Zr3Al4C6 (space group R-3m) / r²SCAN / net magnetic moment μ: 0.00 μB per atom
scandium oxyiodide (space group Pmmn) / HSE06+D3 / net magnetic moment μ: 0.00 μB per atom
Bi2PtTeSe4 (space group P3m1), compare: mixture / LDA / DFT-LDA atomic volume: 25.20 A^3/atom / E_f (LDA): -0.348 eV atom⁻¹
zinc metavanadate (space group I4/mmm) / PBE / net magnetic moment μ: 0.00 μB per atom
Pd3Tl2S2 (space group R-3m) / PET-OMAD, quasi-harmonic to first order (on a structure that the potential relaxed and DFT didn't) / mean linear thermal expansivity at 300 K calculated with a machine-learned force field (MLFF): 24.1 ppm/K / lattice thermal expansion coefficient (1/a)(da/dT) at 300 K with an ML potential: 15.2 ppm/K / MLIP-predicted axial thermal expansion coefficient α_b at 300 K: 15.2 ppm/K / linear thermal expansion coefficient α_c at 300 K calculated with a machine learning interatomic potential: 41.9 ppm/K
potassium uranate (space group I4/mmm) / r²SCAN / electronic dielectric constant: 3.56 / lowest optical phonon frequency: 100 cm-1 / wavenumber of the highest vibrational mode at the Brillouin zone center with TO–LO splitting: 782 cm-1 / vibrational frequency of potassium moving in phase with its own copies: 123 cm-1
NaB3C (space group Pnma) / r²SCAN / crystallographic density D_x: 2.60 g/cm3 / E_coh: 5.52 eV atom⁻¹
RbCuTiN2 (space group P-4m2), uniaxial strain ∥ [001]: +1.5% / PET-OMAD-S (machine-learned potential) / average volume per atom: 16.5 A^3/atom
Mn2CoGa (space group R-3m), double counting: fixed, kelvin: 600 / PBEsol+DMFT at 600 K with a fixed double counting / magnetic-ion share of the DMFT DOS at the gap edge where that share is smaller (0 if gapless or if a wide band sets the gap): 0.0 %
Cs2LiAlF6 (space group Fm-3m) / r²SCAN / crystallographic density D_x: 4.50 g/cm3 / energy relative to competing phases: 77 meV atom⁻¹ / E_coh: 4.56 eV atom⁻¹
K2SbNbO6 (space group Fm-3m) / PBE / static relative permittivity: 25.9
Cu3TaSe4 (space group P-43m) / PBEsol / lowest optical-branch frequency at the BZ center (negative for an imaginary mode): 71.01 cm-1 / direction-averaged optical dielectric constant: 7.425 / average κ_L at 300 K: 6.006 W/(m·K) / Tr(κ_L)/3 at 300 K with zero isotopic mass variance: 6.069 W/(m·K) / mean long-wavelength refractive index: 2.725 / birefringence Δn (n_e − n_o): 0.000
body-centered cubic lithium, biaxial ε_∥ = -3%, (001) plane / PBEsol / electron-phonon resistivity at 300 K: 11.1 micro-ohm cm; vs expt.: unstrained Li (bcc, Im-3m): resistivity 9.3 μΩ cm (295 K)
sodium oxide (space group Fm-3m) / HSE06 / theoretical band gap: 3.50 eV
villiaumite (sodium fluoride) / LDA / K_0: 62 GPa; vs expt.: bulk modulus 48.2 GPa (300 K, adiabatic)
U2NiP2 (space group P63/mmc) / r²SCAN / maximum on-site magnetic moment: 2.14 Bohr magnetons / μ_0M: 0.00 T / abs(P(E_F)): 0.0 % / magnetic energy difference ΔE = E_other − E_FM (lowest-energy other order): -19.8 meV per magnetic atom
TiTaZrAl5 (space group P4/mmm) / r²SCAN / average volume per atom: 16.7 A^3/atom
smithsonite (ZnCO3) (space group R-3c) / GW (G0W0@r2SCAN) / theoretical band gap: 6.93 eV
BaPd (space group Cmcm) / PBEsol / Allen–Dynes logarithmic average frequency: 7.5 meV / twice the first moment of the Eliashberg function α²F(ω): 7 meV²
TlPbTeI (space group Cmc21) / r2SCAN+rVV10 / crystallographic density D_x: 7.61 g/cm3 / energy relative to competing phases: 32 meV atom⁻¹ / E_coh: 2.93 eV atom⁻¹
MgTe (space group Fm-3m) / PBE / K_0: 46 GPa
Be2VO3F3 (space group I212121) / r²SCAN / average volume per atom: 14.7 A^3/atom
Zn2GaB3S8 (space group P-4) / r²SCAN / crystallographic density D_x: 3.44 g/cm3 / energy relative to competing phases: 48 meV atom⁻¹ / E_coh: 4.08 eV atom⁻¹
ordered LiMg0.75Cd0.25 (space group R-3m), In_{Mg} (8-fold site), 1 out of 12 / LDA / substitution energy E_sub: -0.92 eV